DFT results

Sr5P8 (#12) by r2SCAN+rVV10 -> constant-volume heat capacity at 50 K 81 J/(mol K), constant-volume heat capacity at 100 K 177 J/(mol K), constant-volume heat capacity at 200 K 264 J/(mol K), constant-volume heat capacity at 298 K 292 J/(mol K), constant-volume heat capacity at 600 K 316 J/(mol K), constant-volume heat capacity at 1000 K 321 J/(mol K)
Na2Y2O(BO3)2 (#14) by r²SCAN -> constant-volume heat capacity at 50 K 32 J/(mol K), constant-volume heat capacity at 100 K 103 J/(mol K), constant-volume heat capacity at 200 K 186 J/(mol K), constant-volume heat capacity at 298 K 228 J/(mol K), constant-volume heat capacity at 600 K 285 J/(mol K), constant-volume heat capacity at 1000 K 308 J/(mol K)